First-principles data

Within r²SCAN+rVV10, trigonal NaZr3Te6 [P-3m1, No. 164] is found to have a volume of the unit cell (10 atoms) of 296.2 Å³ and a volume per atom of 29.62 Å³.
Within PBEsol, tetragonal Ca2As [I4/mmm, No. 139] is found to have a volume of the unit cell (12 atoms) of 316.7 Å³.
Within SevenNet-0 (machine-learned potential), monoclinic Zn2ZrTiSn2O10 [Cm, No. 8] is found to have a volume of the unit cell of 426.6 Å³ and a number of atoms in the cell of 32.
Within r2SCAN, Sr3AlWN5 [C2/c] is found to have a volume of the unit cell of 1367 Å³ and a number of atoms in the cell of 80.
Within r²SCAN+rVV10, RhF4 [Cmmm] is found to have a volume of the unit cell of 122.8 Å³ and a number of formula units Z of 2.
Within r2SCAN, orthorhombic niobium digermanide [Fddd, No. 70] is found to have a volume of the unit cell of 391.5 Å³ and a number of atoms in the cell of 24.
PbHg2ZnTe2S2 [Pmm2] was studied in PET-MAD-S 1.6+D3(BJ) (machine-learned potential), where its volume of the unit cell equals 243.7 Å³ and its number of formula units Z equals 1.
Within r2SCAN, BaZn2N2 [P-3m1] is found to have a volume of the unit cell (Z = 1) of 73.33 Å³ and a volume per atom of 14.67 Å³.